crystal & symmetry & case & method & remark & result \\
\hline
beta-gallium sesquioxide & - & $\mathrm{Be_{Ga}}$-$\mathrm{Va_{Ga}}$ associate & hybrid DFT (HSE06) & Be_Ga–v_Ga can rearrange into a lower defect & metastable ε(−/2−) − E$_v$ 1.67 eV; metastable E$_c$ − ε(−/2−) 2.52 eV \\
monoclinic ZrO2 & P21/c & F on O's site next to Sr on Zr's site & DFT (r2SCAN) & - & metastable ε(0/−) − E$_v$ 0.29 eV \\
ordered Hf$_{0.5}$Zr$_{0.5}$O$_2$ & Pc, No. 7 & $\mathrm{Ti_{Hf}}$-$\mathrm{H_{i}}$ associate, an ordered alloy & hybrid DFT (HSE06) & - & metastable ε(0/−) − E$_v$ 4.63 eV; metastable E$_c$ − ε(0/−) 0.95 eV; metastable ε(−/2−) − E$_v$ 3.87 eV; metastable E$_c$ − ε(−/2−) 1.71 eV \\
monoclinic HfO2 & P21/c & S on O's site next to Ta on Hf's site & hybrid DFT (HSE06) & a level of S_O–Ta_Hf may be missing & metastable ε(4+/3+) − E$_v$ 0.69 eV; metastable E$_c$ − ε(4+/3+) 4.99 eV; metastable ε(3+/2+) − E$_v$ 2.22 eV; metastable E$_c$ − ε(3+/2+) 3.46 eV; metastable ε(2+/+) − E$_v$ 1.26 eV; metastable E$_c$ − ε(2+/+) 4.42 eV \\
alpha-aluminum(III) oxide & - & $\mathrm{Y_{Al}}$-$\mathrm{O_{i}}$ associate & DFT (r2SCAN) & Y_Al–O_i(-2) is lower with its parts further apart & metastable ε(−/2−) − E$_v$ 3.34 eV \\